[GGA-PBEsol] ZrNbC₂ (P4/mmm), with the lattice vectors of TiNbC₂: average DOS within approximately ±0.2 eV of the Fermi level = 0.284 states/eV per atom, average v_F = 7.132 10⁵ m/s
[PET-OMat-S (machine-learned potential)] In₂GaAl₂Sb₅ (R3m): lowest Γ-point phonon frequency excluding acoustic modes (imaginary reported as negative) = 27.41 cm⁻¹
[the study of adsorption in HSE06 (starting from r2SCAN's structures)] MoRu₄Al₃ (P4/mmm), (100) facet: H adsorption energy (HSE06) = -0.87 eV, ΔE_ads(CO) at the HSE06 level = -2.305 eV, HSE06 adsorption energy of H relative to that of CO = 1.44 eV
[r2SCAN+rVV10] melt-quenched amorphous As₇Ge₇S₂₃Te₆₃ (remark: a learned potential made the glass; the alloy has partly unmixed): specific heat capacity in the harmonic approximation at 500 K = 0.249 J/(g K), specific heat capacity in the harmonic approximation at 600 K = 0.251 J/(g K)
[r²SCAN] HfPdIn (P6̄2m): reflectance at 450 nm = 50 %, reflectance at 550 nm = 57 %, reflectance at 633 nm = 53 %, reflectance at 650 nm = 54 %
[r²SCAN] SrRh6Bi4 (P-6m2): reflectance at 450 nm = 48 %, reflectance at 550 nm = 54 %, reflectance at 633 nm = 54 %, reflectance at 650 nm = 54 %
[AM05] Na₂LaO₆I (R3̄): theoretical band-gap energy = 2.78 eV
[HSEsol] TiAl3-type NbGa₃, -0.8% uniaxial deformation along [001]: lowest Γ-point phonon frequency excluding acoustic modes (imaginary reported as negative) = 102.2 cm⁻¹
[r2SCAN+rVV10] Ba₄Pt₂HfTiO₁₂ (R3m): E_f = -2.72 eV/atom
[r2SCAN+rVV10] CsPb₃Br₇ (C2/m): occupation n_5p per Cs atom = 6.0, VBM-referenced center of mass of the occupied Cs 5p partial DOS = -6.92 eV, occupation n_6s per Pb atom = 2.0, VBM-referenced center of mass of the occupied Pb 6s partial DOS = -6.48 eV, occupation n_6p per Pb atom = 1.4, occupation n_4p per Br atom = 5.4
[r²SCAN] TmCuPb (P63mc): thulium 5d density of states at the Fermi energy per eV per thulium atom = 0.22, copper 3d density of states at the Fermi energy per eV per copper atom = 0.033, lead 6s density of states at the Fermi energy per eV per lead atom = 0.004, lead 6p density of states at the Fermi energy per eV per lead atom = 0.074
[r²SCAN] Mn₅Ir₃Pd₄ (P4/mmm): density = 12.38 g/cm^3, decomposition energy ΔE_d (compound minus competing phases) = 189 meV atom⁻¹, cohesive energy = 4.77 eV/atom, density of states at the Fermi level = 0.74 per eV per atom